Computed values

Formula  Space group  Theory  Result
orthorhombic SnSr2O4  #64  WC  cell volume V 421.9 Å³; number of formula units Z 4
trigonal Zn2Ca2S3Se  #156  LDA  cell volume 194.9 Å³; number of atoms in the cell 8
InSnTe  R-3m  rev-vdW-DF2  volume of the unit cell (hexagonal axes, Z = 6) 659.5 Å³
beta-CdTeO3  -  HSEsol  cell volume (Z = 16) 1164 Å³; volume per atom 14.55 Å³
CaRu4Sb12  Im-3  GGA-PBEsol  unit cell volume 797.6 Å³; number of atoms in the cell 34
CoNi2Sn6  I4/mmm  GGA-PBEsol  cell volume V (Z = 2) 351.6 Å³
triclinic PbY3GeSi2  #2  r²SCAN  unit cell volume (Z = 2) 322.5 Å³
hexagonal OsReB4  #187  GGA-PBE  unit cell volume 54.72 Å³; number of formula units Z 1
tetragonal Bi2Zn3MgS  #123  LDA  volume of the unit cell (Z = 1) 173.8 Å³
orthorhombic HgAg2Pd4  #71  r²SCAN  unit cell volume 227.9 Å³; number of formula units Z 2
hexagonal CuAuBa2As2  #187  r²SCAN  unit cell volume 158.9 Å³; number of formula units Z 1
tetragonal La4Ca3  #139  r²SCAN  cell volume 559.1 Å³; number of atoms in the cell 14